First-principles data

HSE06 hybrid DFT run on ZrRhSb [F-43m], Sb vacancy finished: (−2/−3) charge transition level above the VBM = 1.36 eV, (−2/−3) charge transition level below the CBM = 0.18 eV
r2SCAN+U run on Cs3PuO4(OH)2·H2O [P21/c] finished: average volume per atom = 16 Å^3/atom
r2SCAN shifted to the HSE06 gap run on orthorhombic Rb2CuClF3 [Aea2, No. 41] finished: refractive index na at 589 nm = 1.51, n (E ∥ b, λ = 589 nm) = 1.51, refractive index nc at 589 nm = 1.54
r2SCAN with spin–orbit coupling run on tetragonal CoIr5Ga4 [P4/mmm, No. 123] finished: spin magnetization μ₀M = 0.26 T
r2SCAN+rVV10 run on C13H12BrF3O2 [P21] finished: valence-band separation Ev1 − Ev2 = 0.00 eV
r2SCAN meta-GGA run on Rb2Bi2(SeO3)3F2 [Cm] finished: maximum longitudinal piezoelectric modulus e = 2.14 C m⁻², hydrostatic d coefficient magnitude = 16.7 pC/N, maximum longitudinal piezoelectric voltage coefficient = 212 mV m/N, largest squared thickness coupling factor = 26.6 %, maximum thickness-shear electromechanical coupling coefficient k² = 62.0 %
HSE06 hybrid DFT run on Al0.25Ga0.75N/GaN(0001) heterostructure with an interfacial N atom replaced by Se, incorporated dose: 2.85x10^14 at/cm2 finished: dopant energy at the interface relative to that in bulk GaN = -0.01 eV, dopant energy at the interface relative to that in bulk Al0.25Ga0.75N = -0.14 eV, partition energy E_part (in Al0.25Ga0.75N − in GaN) = 0.13 eV
r2SCAN meta-GGA run on tetragonal CaMgPdGe2 [I-4m2, No. 119] finished: intraband plasma frequency = 4.40 eV, √⟨v_F²⟩ = 7.42 ×10⁵ m/s, ρλ = 19.5 ×10⁻¹⁶ Ω m², smallest principal plasma frequency = 4.08 eV, maximum plasma frequency = 4.55 eV, ρλ product along the best axis = 18.5 ×10⁻¹⁶ Ω m²
r2SCAN meta-GGA run on hexagonal LaY2Si6 [P6/mmm, No. 191] finished: orbital-resolved DOS at EF for La 5d (eV⁻¹ per La atom) = 0.64, orbital-resolved DOS at EF for La 4f (eV⁻¹ per La atom) = 0.28, orbital-resolved DOS at EF for Y 4d (eV⁻¹ per Y atom) = 0.64, orbital-resolved DOS at EF for Si 3p (eV⁻¹ per Si atom) = 0.37
r2SCAN with HSE06 band edges run on TaRh3 on 6H-SiC(000-1) (remark: this method failed its lab check) finished: electron barrier height = 0.82 eV, hole barrier height = 2.09 eV
r2SCAN+U+rVV10 run on CuMn2O6 [P-31m] finished: orbital-resolved DOS at EF for Cu 3d (eV⁻¹ per Cu atom) = 0.089, orbital-resolved DOS at EF for Mn 3d (eV⁻¹ per Mn atom) = 0.10, orbital-resolved DOS at EF for O 2p (eV⁻¹ per O atom) = 0.25
r2SCAN+rVV10 shifted to the HSE06 gap run on tetragonal CsGe2Cl5 [I4/mcm, No. 140] finished: static refractive index n(0) = 1.95, electronic part of the relative permittivity (εel) = 3.82, index of refraction n for 589 nm light = 2.02, optical anisotropy Δn in the long-wavelength limit = 0.044, birefringence value (Δn) at λ = 589 nm = 0.075, Vd = 18
r2SCAN meta-GGA run on orthorhombic La2AuZn [Pmma, No. 51] finished: crystal density = 8.41 g/cm³
r2SCAN meta-GGA run on orthorhombic PtF4 [Fdd2, No. 43], at T = 300 K finished: a-axis lattice thermal conductivity of a single 100 nm grain = 2.8 W m-1 K-1, intragranular κ_lat along the b axis (grain size 100 nm) = 3.6 W m-1 K-1, single-grain lattice thermal conductivity κl (c axis, 100 nm grain) = 1.8 W m-1 K-1
r2SCAN+rVV10 run on rhombohedral GaTe [R-3m, No. 166], at T = 300 K finished: Λ_median of heat-carrying phonons = 85 nm, median group velocity vg of the heat carriers = 1.8 km/s, median lifetime of heat-carrying phonons = 45 ps
r2SCAN+rVV10 run on Pnma AlO2H(100) grown on P6_3/m Si3N4(11-20) finished: work per unit area to separate the interface into two free surfaces = 2.06 J m⁻², shortest distance across the interface = 1.03 Å, dipole-induced potential shift at the interface = -2.94 eV
r2SCAN meta-GGA run on SrY2Si3O10 [P21/m] finished: ⟨q_Bader⟩(Sr) = 1.69 e, ⟨q_Bader⟩(Y) = 2.30 e, ⟨q_Bader⟩(Si) = 3.32 e, ⟨q_Bader⟩(O) = -1.63 e
r2SCAN meta-GGA run on cubic Ta6NbAl [Pm-3, No. 200] finished: ⟨q_Bader⟩(Ta) = 0.02 e, ⟨q_Bader⟩(Nb) = -0.02 e, ⟨q_Bader⟩(Al) = -0.08 e
r2SCAN meta-GGA run on orthorhombic Sr2InAl [Amm2, No. 38] finished: absorption cross section per unit volume of a small sphere in water from 400 to 700 nm = 30 μm²/μm³, absorption cross section per unit volume of a small sphere in water from 700 to 1350 nm = 6.4 μm²/μm³
r2SCAN+rVV10 with HSE06 band edges run on R-3m KHoS2(10-14) deposited on F-43m InP(110) (remark: 4f levels left out) finished: VBM of the film relative to the substrate = -0.743 eV, CBM of the film relative to the substrate = 1.05 eV
DFT (PBEsol) run on cubic VMnFeGa(110) surface [F-43m, No. 216], 4.0 Å thick (remark: doubtful) finished: E_vac − EF = 4.6 eV
HSE06 with spin–orbit coupling run on cubic RbAlO2 [Fd-3m, No. 227], mobile electrons finished: highest power factor normalised by the relaxation time at 300 K = 2.6 ×10¹⁰ W/(m K² s), highest power factor normalised by the relaxation time at 600 K = 7.3 ×10¹⁰ W/(m K² s), highest power factor normalised by the relaxation time at 900 K = 13 ×10¹⁰ W/(m K² s)
HSE06 hybrid DFT run on orthorhombic YInO3 [Pnma, No. 62], neutral oxygen vacancy defect (Vac_O), under oxygen-rich conditions finished: formation enthalpy = 4.4 eV
r2SCAN meta-GGA run on orthorhombic Y3Sc2Zn3 [Immm, No. 71] finished: first-neighbor distance r(Sc–Zn) = 2.85 Å, first-neighbor distance r(Y–Zn) = 3.08 Å
r2SCAN meta-GGA run on Ca2Te3O8 [C2/c] finished: average volume per atom = 19 Å^3/atom
HSE12 run on tetragonal KFeFCl2 [P4/mmm, No. 123], barium-on-potassium substitution (Ba_K), on 1 of 6 sublattice sites finished: calculated HOMO-LUMO gap = 0.000 eV, total spin moment ms of the cell = 1 μ_B, largest on-site spin moment = 3.684 μ_B
r2SCAN+U run on monoclinic NaBaCr2F9 [P2_1/c, No. 14] (remark: the magnetic order is undecided) finished: magnetic moment = 0.0 μB per atom
r2SCAN+rVV10 shifted to the HSE06 gap run on monoclinic C16H14Cl2Cu2N2O2 [P2_1/c, No. 14] finished: static refractive index n(0) = 1.87, electronic part of the relative permittivity (εel) = 3.51, index of refraction n for 589 nm light = 1.97, optical anisotropy Δn in the long-wavelength limit = 0.194, birefringence value (Δn) at λ = 589 nm = 0.254, Vd = 8.2
r2SCAN meta-GGA run on trigonal Y6Ni23 [P3m1, No. 156] finished: bulk modulus = 143 GPa
r2SCAN+U run on trigonal SrNpZrO6 [P-31c, No. 163] finished: ⟨q_Bader⟩(Sr) = 1.70 e, ⟨q_Bader⟩(Np) = 2.81 e, ⟨q_Bader⟩(Zr) = 2.63 e, ⟨q_Bader⟩(O) = -1.19 e
r2SCAN meta-GGA run on triclinic BaLaCuRuO6 [P1, No. 1] finished: shear modulus G = 57.5 GPa, Young's modulus = 153 GPa, Poisson's ratio = 0.33, crystal density = 7.02 g/cm³, bulk modulus −V(∂P/∂V) = 144 GPa, elastic anisotropy index Aᵁ = 0.29
r2SCAN meta-GGA run on triclinic SrCaYBiO6 [P-1, No. 2] finished: average volume per atom = 14 Å^3/atom